Calculated properties

According to DFT-r2SCAN, Cu3Zn (space group I4/mmm, #139) has a vF (rms) of 12.07 10⁵ m/s, an intraband plasma frequency for a-axis polarisation of 9.28 eV, a Drude plasma frequency for E ∥ b of 9.28 eV and a c-axis plasma frequency of 9.64 eV.